Computed values

Q: What does r2SCAN+rVV10 give for monoclinic MnAlTe4 in P2/m?
A: The average Bader volume of Mn is 12.3 Å3, the average Bader volume of Al is 7.3 Å3 and the average Bader volume of Te is 35.3 Å3.

Q: What does r2SCAN give for hexagonal Hf2AsN in P6_3/mmc?
A: The average Bader volume of Hf is 12.7 Å3, the average Bader volume of As is 22.6 Å3 and the average Bader volume of N is 12.9 Å3.

Task: estimate the r2SCAN result for tetragonal Zr2Pt9Sb in P4/mmm.
Answer: average Bader volume of Zr 11.4 Å3, average Bader volume of Pt 17.6 Å3 and average Bader volume of Sb 15.9 Å3

Q: What does r2SCAN give for hexagonal Zr6NbBi2 in P-62m?
A: The average Bader volume of Zr is 19.1 Å3, the average Bader volume of Nb is 28.1 Å3 and the average Bader volume of Bi is 33.0 Å3.

Q: What does r2SCAN give for monoclinic K5AtO6 in C2/m?
A: The average Bader volume of K is 20.2 Å3, the average Bader volume of At is 11.8 Å3 and the average Bader volume of O is 17.1 Å3.

Task: estimate the r2SCAN+rVV10 result for Ag3Sc3ZrTe8 in R-3m.
Answer: average Bader volume of Ag 20.3 Å3, average Bader volume of Sc 11.9 Å3, average Bader volume of Zr 15.2 Å3 and average Bader volume of Te 38.3 Å3

Q: What does r2SCAN give for orthorhombic La2CoNiSi4 in Amm2?
A: The average Bader volume of La is 20.5 Å3, the average Bader volume of Co is 14.6 Å3, the average Bader volume of Ni is 14.8 Å3 and the average Bader volume of Si is 18.3 Å3.

Q: What does r2SCAN+rVV10 give for RaICl in Pnma?
A: The average Bader volume of Ra is 30.8 Å3, the average Bader volume of I is 48.3 Å3 and the average Bader volume of Cl is 31.0 Å3.

Q: What does r2SCAN+rVV10 give for BaAc2I8 in C2/m?
A: The average Bader volume of Ba is 29.6 Å3, the average Bader volume of Ac is 26.7 Å3 and the average Bader volume of I is 49.5 Å3.

Task: estimate the r2SCAN+rVV10 result for orthorhombic MgZn2Br6·6H2O in Immm.
Answer: average Bader volume of Mg 4.6 Å3, average Bader volume of Zn 13.8 Å3, average Bader volume of O 18.6 Å3, average Bader volume of H 2.4 Å3 and average Bader volume of Br 39.1 Å3

Task: estimate the r2SCAN result for orthorhombic NaPaOSe2 in Cmcm.
Answer: average Bader volume of Na 10.5 Å3, average Bader volume of Pa 18.4 Å3, average Bader volume of O 16.6 Å3 and average Bader volume of Se 33.6 Å3

Task: estimate the r2SCAN result for orthorhombic VMoP2 in Pmc2_1.
Answer: average Bader volume of V 9.4 Å3, average Bader volume of Mo 13.6 Å3 and average Bader volume of P 16.6 Å3

Q: What does r2SCAN give for tetragonal RhPt12Zn3 in P4/mmm?
A: The average Bader volume of Rh is 13.3 Å3, the average Bader volume of Pt is 16.2 Å3 and the average Bader volume of Zn is 9.7 Å3.

Task: estimate the r2SCAN+rVV10 result for monoclinic GeAsP in C2.
Answer: average Bader volume of Ge 18.4 Å3, average Bader volume of As 29.4 Å3 and average Bader volume of P 28.1 Å3

Task: estimate the r2SCAN+U+rVV10 result for monoclinic CsV2Br6 in C2/m.
Answer: average Bader volume of Cs 39.3 Å3, average Bader volume of V 11.1 Å3 and average Bader volume of Br 36.5 Å3

Task: estimate the r2SCAN+rVV10 result for monoclinic CuI2Cl in P2_1/m.
Answer: average Bader volume of Cu 14.9 Å3, average Bader volume of I 37.6 Å3 and average Bader volume of Cl 27.3 Å3